Task: estimate the r2SCAN result for orthorhombic Zr3Pd4Ge4 (Immm).
Answer: color coordinate L* 76, a* coordinate in CIELAB color space -1, colour coordinate b* -1 and CIELAB chroma C* 1

Task: estimate the r2SCAN result for orthorhombic Ta3Mo13 (Amm2).
Answer: color coordinate L* 82, a* coordinate in CIELAB color space 0.00, colour coordinate b* 0.00 and CIELAB chroma C* 1

Task: estimate the r2SCAN result for MgNbNi6 (P4/mmm).
Answer: color coordinate L* 84, a* coordinate in CIELAB color space 3, colour coordinate b* 2 and CIELAB chroma C* 4

Task: estimate the r2SCAN result for RhCuZn2 (Fm-3m).
Answer: color coordinate L* 81, a* coordinate in CIELAB color space -1, colour coordinate b* 14 and CIELAB chroma C* 14

Task: estimate the r2SCAN result for cubic TaMn2 (Fd-3m).
Answer: color coordinate L* 81, a* coordinate in CIELAB color space 0.00, colour coordinate b* 0.00 and CIELAB chroma C* 0.00

Q: What does r2SCAN give for monoclinic Ca2Ir2Zn3In (Cm)?
A: The color coordinate L* is 83, the a* coordinate in CIELAB color space is -1, the colour coordinate b* is 3 and the CIELAB chroma C* is 4.

Task: estimate the r2SCAN result for Y3HfPd12 (P4/mmm).
Answer: color coordinate L* 78, a* coordinate in CIELAB color space -1, colour coordinate b* -6 and CIELAB chroma C* 6

Task: estimate the r2SCAN result for tetragonal YPd6In (P4/mmm).
Answer: color coordinate L* 81, a* coordinate in CIELAB color space -3, colour coordinate b* 0.00 and CIELAB chroma C* 3